Simulation summary

Crystal	Space group	Method	Result
Mo5B2P	I4/mcm	r²SCAN	plasma energy (a) 5.0 eV; plasma energy (c) 5.1 eV
CuAl	P21/m	r²SCAN	plasma energy 6.2 eV; root mean square Fermi speed 0.97 ×10⁶ m/s; coupling weighted logarithmic mean phonon energy 20 meV; coupling weighted root mean square phonon energy 27 meV; lambda times mean square phonon energy 170 meV²; phonon energy below which half of lambda lies 20 meV
CaZn4	I4/mmm	r²SCAN	plasma energy 7.4 eV; root mean square Fermi speed 0.90 ×10⁶ m/s; coupling weighted logarithmic mean phonon energy 10 meV; coupling weighted root mean square phonon energy 14 meV; lambda times mean square phonon energy 110 meV²; phonon energy below which half of lambda lies 10 meV
Y₃Mg₃Pt₂Cu	No. 189	PBEsol + spin-orbit coupling	plasma energy (a) 2.6 eV; plasma energy (c) 4.6 eV
NiAs-type CuSn	-	r²SCAN	plasma energy 8.3 eV; root mean square Fermi speed 1.25 ×10⁶ m/s; coupling weighted logarithmic mean phonon energy 11 meV; coupling weighted root mean square phonon energy 13 meV; lambda times mean square phonon energy 62 meV²; phonon energy below which half of lambda lies 12 meV
Sc₃Se₄	No. 65	r²SCAN	plasma energy 3.4 eV; root mean square Fermi speed 0.59 ×10⁶ m/s; coupling weighted logarithmic mean phonon energy 21 meV; coupling weighted root mean square phonon energy 22 meV; lambda times mean square phonon energy 120 meV²; phonon energy below which half of lambda lies 21 meV
YTiNi	No. 129	r²SCAN	plasma energy 3.3 eV; root mean square Fermi speed 0.28 ×10⁶ m/s; states of both spins at Fermi level 1.03 per eV per atom; electron phonon coupling lambda 0.49; transport electron phonon coupling 0.50; phonon energy below which half of the transport coupling lies 16 meV
TiPdPtAu	No. 119	r²SCAN	plasma energy 4.2 eV; root mean square Fermi speed 0.54 ×10⁶ m/s; coupling weighted logarithmic mean phonon energy 17 meV; coupling weighted root mean square phonon energy 20 meV; lambda times mean square phonon energy 60 meV²; phonon energy below which half of lambda lies 18 meV
SrNiSn₃	No. 107	PBEsol + spin-orbit coupling	plasma energy 4.1 eV; root mean square Fermi speed 0.65 ×10⁶ m/s; states of both spins at Fermi level 0.36 per eV per atom; electron phonon coupling lambda 0.31; transport electron phonon coupling 0.31; phonon energy below which half of the transport coupling lies 11 meV
ErCo₂B₂	No. 139	r²SCAN	plasma energy 4.6 eV; root mean square Fermi speed 0.55 ×10⁶ m/s; states of both spins at Fermi level 0.30 per eV per atom; electron phonon coupling lambda 0.25; transport electron phonon coupling 0.26; phonon energy below which half of the transport coupling lies 27 meV
Ba₄PtGa₃	No. 25	PBEsol + spin-orbit coupling	plasma energy 2.2 eV; root mean square Fermi speed 0.27 ×10⁶ m/s; coupling weighted logarithmic mean phonon energy 6.6 meV; coupling weighted root mean square phonon energy 8.6 meV; lambda times mean square phonon energy 59 meV²; phonon energy below which half of lambda lies 6.6 meV
Sc₄S₃	No. 65	r²SCAN	plasma energy 2.9 eV; root mean square Fermi speed 0.35 ×10⁶ m/s; states of both spins at Fermi level 0.50 per eV per atom; electron phonon coupling lambda 0.36; transport electron phonon coupling 0.40; phonon energy below which half of the transport coupling lies 21 meV
TaRh₂Zn	No. 139	r²SCAN	plasma energy 5.0 eV; root mean square Fermi speed 0.70 ×10⁶ m/s; coupling weighted logarithmic mean phonon energy 14 meV; coupling weighted root mean square phonon energy 16 meV; lambda times mean square phonon energy 68 meV²; phonon energy below which half of lambda lies 15 meV
Ta₄NbRh	No. 65	PBEsol + spin-orbit coupling	plasma energy 4.9 eV; root mean square Fermi speed 0.54 ×10⁶ m/s; states of both spins at Fermi level 0.52 per eV per atom; electron phonon coupling lambda 0.26; transport electron phonon coupling 0.26; phonon energy below which half of the transport coupling lies 18 meV
Ta5As4	I4/m	r²SCAN	plasma energy 2.6 eV; root mean square Fermi speed 0.40 ×10⁶ m/s; coupling weighted logarithmic mean phonon energy 16 meV; coupling weighted root mean square phonon energy 19 meV; lambda times mean square phonon energy 110 meV²; phonon energy below which half of lambda lies 16 meV
PtAg7	Fm-3m	r²SCAN	plasma energy 6.4 eV; root mean square Fermi speed 1.14 ×10⁶ m/s; states of both spins at Fermi level 0.20 per eV per atom; electron phonon coupling lambda 0.10; transport electron phonon coupling 0.09; phonon energy below which half of the transport coupling lies 13 meV
Sm2Pd2Cd	P4/mbm	r²SCAN	plasma energy 3.8 eV; root mean square Fermi speed 0.42 ×10⁶ m/s; states of both spins at Fermi level 0.70 per eV per atom; electron phonon coupling lambda 0.60; transport electron phonon coupling 0.55; phonon energy below which half of the transport coupling lies 9.3 meV
CrSi2-type HfSn₂	-	PBEsol + spin-orbit coupling	plasma energy 4.5 eV; root mean square Fermi speed 0.64 ×10⁶ m/s; states of both spins at Fermi level 0.42 per eV per atom; electron phonon coupling lambda 0.34; transport electron phonon coupling 0.35; phonon energy below which half of the transport coupling lies 12 meV